Simulation summary

| Compound | Symmetry | System | Method | Remark | Result |
|---|---|---|---|---|---|
| Sc2Pt2InGa3 | #8 | - | r2SCAN | - | scandium 3d density of states at the Fermi energy per eV per scandium atom 0.66; platinum 5d density of states at the Fermi energy per eV per platinum atom 0.16; indium 5s density of states at the Fermi energy per eV per indium atom 0.019; indium 5p density of states at the Fermi energy per eV per indium atom 0.22; gallium 4s density of states at the Fermi energy per eV per gallium atom 0.022; gallium 4p density of states at the Fermi energy per eV per gallium atom 0.23 |
| C14 ScMn2 | #194 | - | vdW-DF3-opt2 | - | enthalpy of formation -0.2 eV/atom |
| ZnUF6 | C2/m | - | r2SCAN+U shifted to the HSE06 gap | - | direct absorption onset at α = 1 μm⁻¹ 6.64 eV; calculated blueshift of the absorption onset from the bandgap 3.08 eV; direct absorption onset at α = 10 μm⁻¹ 6.93 eV; direct absorption coefficient at 589 nm 0.00 per μm; photovoltaic efficiency limit of a 0.5 μm film from direct optical transitions 0.1 % |
| Cu4Ga3AlTe8 | #81 | interstitial H | r2SCAN+rVV10, against HSE06's band edges | - | E_C − E_D 1.03 eV; acceptor level above the VBM 0.48 eV; ionisation energy of the defect's deepest level with respect to the closer band edge 0.48 eV; formation energy of H_i⁺ at the VBM 1.49 eV |
| Zr4AuGa | #124 | - | r2SCAN | - | elastic tensor component C11 164 GPa; elastic tensor component C12 112 GPa; elastic tensor component C13 92.3 GPa; elastic tensor component C33 152 GPa; elastic tensor component C44 55.8 GPa; elastic tensor component C66 17.6 GPa |
| SmPd2Si | #62 | - | r2SCAN | - | average atomic basin volume of samarium from Bader analysis 17.6 Å^3; average atomic basin volume of palladium from Bader analysis 19.8 Å^3; average atomic basin volume of silicon from Bader analysis 15.1 Å^3 |
| Y2IrRh3Ge4 | #21 | substitutional Si impurity at the Ge site (next to 1 Ge and 4 Rh), sublattice concentration 1/12 | HSE12s | - | electronic density of states near the Fermi level (within about 0.4 eV) 0.312 states/eV per atom |
| Ba2Nb2O7 | #36 | - | r2SCAN | - | conduction-band Fröhlich electron–phonon coupling constant 4.47; polaron binding energy E_pol (electron) 270 meV; effective LO phonon energy ħω_LO 59 meV |
| Sr2Ti2O5 | #47 | - | sX-LDA | - | calculated energy band gap 0.0 eV |
| Fr4RbBr4 | I4/m | - | HSE06 | - | calculated energy band gap 0.0 eV |
| LiBaTiF6 | #15 | - | r2SCAN+U | - | V_zz(Li) -0.03 ×10²¹ V/m²; Li quadrupolar asymmetry parameter η_Q 0.40; absolute value of eQV_zz/h at the lithium nucleus 0.029 MHz; frequency of the uppermost Li NQR line 0.015 MHz; V_zz(Ba) -7.78 ×10²¹ V/m²; Ba quadrupolar asymmetry parameter η_Q 0.39 |
| MnO2 (manganese dioxide) | #166 | - | r2SCAN+U+rVV10 | - | net spin moment 1.0 μB/atom |
| RbKHg2As2 | #164 | - | r2SCAN+rVV10 | - | compression modulus 32 GPa |
| Y2IrPtSi4 | #38 | - | r2SCAN | metallic, and in good metals electrons carry most of the heat | Pugh's ductility index (B/G) 2.56; longitudinal wave velocity 5.21 km s⁻¹; v_t 2.64 km s⁻¹; average sound speed v_avg 2.96 km s⁻¹; Debye temperature (Θ_D) 336 K; amorphous limit of the lattice thermal conductivity 0.85 W/(m K) |
| Ta14NbRh | Cmmm | - | r2SCAN | - | N(E_F) including spin-orbit coupling 1.04 per eV per atom; cohesive energy including spin-orbit coupling 7.39 eV/atom |
| Zr2TaC2 | C2/c | - | r2SCAN | - | enthalpy of formation -0.8 eV/atom |